First-principles data

We ran r²SCAN on Ti$_6$VRh$_5$ (Immm) and found that its energy above the convex hull is 0.0 meV atom⁻¹, its energy of cohesion is 5.73 eV atom⁻¹, its electronic DOS g(E$_F$) is 0.65 per eV per atom, its γ$_{bare}$ is 18.4 mJ/(mol K²) and its D$_{calc}$ is 8.07 g/cm3.

We ran r²SCAN on Ti$_3$MnPd$_2$Al$_3$ (P$\bar{6}$2m) and found that its energy above the convex hull is 64 meV atom⁻¹, its energy of cohesion is 4.56 eV atom⁻¹, its electronic DOS g(E$_F$) is 0.64 per eV per atom, its γ$_{bare}$ is 13.50 mJ/(mol K²) and its D$_{calc}$ is 6.06 g/cm3.

We ran r²SCAN on Ti6TaIr5 (Immm) and found that its energy above the convex hull is 19 meV atom⁻¹, its energy of cohesion is 6.81 eV atom⁻¹, its electronic DOS g(E$_F$) is 0.45 per eV per atom, its γ$_{bare}$ is 12.8 mJ/(mol K²), its D$_{calc}$ is 13.11 g/cm3 and its formation energy with SOC is -0.831 eV atom⁻¹.

We ran r²SCAN on Pr5Ga3 (I4/mcm) and found that its energy above the convex hull is 19 meV atom⁻¹, its electronic DOS g(E$_F$) is 0.74 per eV per atom, its γ$_{bare}$ is 14.00 mJ/(mol K²), its D$_{calc}$ is 6.66 g/cm3 and its total magnetic moment μ$_{tot}$ excluding 4f electrons is 0.50 μB per formula unit.